Computed values

| Crystal | Symmetry | Functional | ΔEf [eV atom⁻¹] |
|---|---|---|---|
| monoclinic F6Na2RbSc | No. 4 | r2SCAN | -3.52 |